DFT results

With PET-OMat-S (machine-learned potential), we obtain for MgBr2 in P63/mmc a unit cell volume (Z = 2) of 194.0 Å³.
Calculations on TiSiO4 in I41/a with r2SCAN+U yield a unit cell volume of 213.1 Å³, a number of atoms in the cell of 24 and a volume per atom of 8.880 Å³.
With r2SCAN+U, we obtain for Fe4SrO7 in C2/c a unit cell volume of 713.8 Å³ and a number of atoms in the cell of 48.
With r2SCAN, we obtain for Nb3Sn2S6 in P-62m a unit cell volume of 465.3 Å³ and a number of atoms in the cell of 22.
With r2SCAN, we obtain for InBr in Cmcm a unit cell volume of 260.1 Å³ and a number of atoms in the cell of 8.
Calculations on ZrPbO3 in I4/m with HSE06 yield a unit cell volume of 702.0 Å³, a number of atoms in the cell of 40 and a volume per atom of 17.55 Å³.
Calculations on rutile-type IrO2 with r2SCAN+rVV10 yield a unit cell volume (Z = 2) of 63.19 Å³.
Calculations on CsC8Te in Pmmm with r2SCAN+rVV10 yield a unit cell volume (20 atoms) of 481.4 Å³ and a volume per atom of 24.07 Å³.
Calculations on IrClBr3 in Cc with rVV10 (remark: doubtful) yield a unit cell volume of 525.7 Å³ and a number of formula units Z of 4.
Calculations on CrIn15Sb8P8 in C2 with r2SCAN+rVV10 yield a unit cell volume of 1873 Å³ and a number of atoms in the cell of 64.
With CHGNet 0.3.0 (machine-learned potential), we obtain for cubic SrCsBr3 a unit cell volume (5 atoms) of 222.0 Å³.
Calculations on PbSb2S4 in Pnma with r2SCAN yield a unit cell volume of 698.6 Å³, a number of formula units Z of 4 and a volume per atom of 24.95 Å³.
Calculations on Ni2La2SrO7 in I4/mmm with PBE+U yield a unit cell volume of 306.7 Å³, a number of atoms in the cell of 24 and a volume per atom of 12.78 Å³.
With vdW-DF2, we obtain for Rh2Ru in P-3m1 a unit cell volume of 45.58 Å³, a number of formula units Z of 1 and a volume per atom of 15.19 Å³.
With r2SCAN+U, we obtain for NiCa2TeO6 in P21/c a unit cell volume of 232.4 Å³, a number of atoms in the cell of 20 and a volume per atom of 11.62 Å³.
Calculations on Sn2SeTe in Pmn21 with rev-vdW-DF2 yield a unit cell volume of 239.5 Å³ and a number of formula units Z of 2.